DFT results

Formula; Space group; Theory; Result
tetragonal V₂FeCoPd₆Ni₆; I-42m, #121; GGA-PBEsol; volume of the conventional unit cell (Z = 2) 397.5 Å³
cubic Hf₄Zr₄Mo₃WIr₄; P-43m, #215; LDA; volume of the unit cell (16 atoms) 270.2 Å³
orthorhombic FeCoSi; Pnma, #62; r²SCAN; "volume of the conventional unit cell 132.4 Å³; number of formula units Z 4; volume per atom 11.03 Å³"
tetragonal Mn₂Ge₂P; P-4c2, #116; GGA-PBE; cell volume (20 atoms) 266.6 Å³
Co2TiGa; Fm-3m; PBE+D3; "unit cell volume 191.5 Å³; number of formula units Z 4"
HfPo2O6; Immm; HSE; "cell volume 222.8 Å³; number of atoms in the cell 18"
tetragonal Ta₂V₂HfCr₇Mo₄; I-42m, #121; GGA-PBEsol; "volume of the conventional unit cell 441.9 Å³; number of formula units Z 2"
monoclinic RhSbTeO₆; P2₁, #4; r2SCAN+rVV10; cell volume (Z = 8) 864.7 Å³
rhombohedral Mg₂GeSiO₆; R3, #146; SevenNet-0+D3(BJ) (machine-learned potential); "volume of the conventional unit cell (hexagonal axes, 30 atoms) 281.1 Å³; volume per atom 9.371 Å³"
α-PbO2-type SnO₂; -; vdW-DF-cx; "unit cell volume (12 atoms) 148.1 Å³; volume per atom 12.34 Å³"
trigonal Cs₃Sr₂CaF₉; P-3m1, #164; r²SCAN; unit cell volume (15 atoms) 306.9 Å³
monoclinic ScGa₄Al₃N₈; Pm, #6; PET-OMAD-S+D3(BJ) (machine-learned potential); "unit cell volume 178.7 Å³; number of formula units Z 1"
monoclinic Zn₃Se₂Te; Cc, #9; PET-OMAD-S (machine-learned potential); unit cell volume (Z = 4) 579.4 Å³
hexagonal Ti₂SiGe; P-6m2, #187; GGA-PBEsol; "cell volume 67.67 Å³; number of atoms in the cell 4"
cubic Ba₂LaSbO₆; Fm-3m, #225; GGA-PBEsol; "cell volume V 641.9 Å³; number of atoms in the cell 40; volume per atom 16.05 Å³"
tetragonal TaVS₅; I4mm, #107; GGA-PBEsol; cell volume (14 atoms) 432.9 Å³
MoCu; R-3m; vdW-DF3-opt1; unit cell volume (hexagonal axes, Z = 3) 82.15 Å³
hexagonal Gd₂Ru₃Al; P6₃/mmc, #194; r²SCAN; "unit-cell volume 218.5 Å³; number of formula units Z 2; volume per atom 18.21 Å³"
monoclinic InAlPAs; Pm, #6; MACE-MPA-0 (machine-learned potential); "unit cell volume 198.3 Å³; number of atoms in the cell 8"
tetragonal ScTaN; P4/nmm, #129; r²SCAN; "unit-cell volume (Z = 2) 85.20 Å³; volume per atom 14.20 Å³"
rhombohedral ZnNi₅; R32, #155; r²SCAN; "unit cell volume (hexagonal axes) 195.4 Å³; number of formula units Z 3; volume per atom 10.86 Å³"
vacancy-ordered double perovskite Rb₂PtCl₆; Fm-3m, #225; r²SCAN; "conventional cell volume 990.2 Å³; number of atoms in the cell 36"
trigonal Bi₂Ni₂S₅; P3, #143; r2SCAN+rVV10; unit-cell volume (Z = 8) 1520 Å³
Sc8Ni2Rh; C2/m; r²SCAN; unit cell volume (22 atoms) 433.0 Å³
monoclinic Be₂Si₂As₃P; Pm, #6; GGA-PBEsol; "unit cell volume 146.5 Å³; number of formula units Z 1"
orthorhombic K₂HfHF₅; Amm2, #38; HSE; conventional cell volume (18 atoms) 243.7 Å³
foordite (Nb₂SnO₆); -; MACE-MPA-0 (machine-learned potential); "cell volume 493.4 Å³; number of atoms in the cell 36"
wurtzite GaN; P63mc; CHGNet 0.3.0 (machine-learned potential); "cell volume 46.70 Å³; number of formula units Z 2"
tetragonal SrPdS; I4₁md, #109; PET-OMat-S (machine-learned potential); "unit cell volume 264.2 Å³; number of formula units Z 4; volume per atom 22.02 Å³"
monoclinic MnPdHg; Cc, #9; r²SCAN; unit cell volume (Z = 4) 203.3 Å³
trigonal BaMgIn₂Ga₂; P-3m1, #164; MACE-MPA-0 (machine-learned potential); conventional cell volume (6 atoms) 159.0 Å³
monoclinic WTiO₄; P2₁/c, #14; PET-MAD-S 1.6 (machine-learned potential); "volume of the unit cell (12 atoms) 130.4 Å³; volume per atom 10.86 Å³"